According to MACE-MPA-0 (machine-learned potential), Hf2FePb (Cmcm) has a cell volume V of 315.9 Å³ and a number of atoms in the cell of 16. At the r²SCAN level, Ti3Pt2Ni (P21/m) (remark: doubtful: it relaxed to a cell whose proportions differ from the given one's by over 8%) shows a cell volume V (12 atoms) of 182.8 Å³.